Fe3Ni13 (P-6m2) | r2SCAN+DMFT at 600 K with a fixed double counting (remark: sensitive to the assumed scattering) | thermoelectric power factor S²σ of the paramagnetic phase at 600 K from DMFT: 13.1 μW/(cm K²)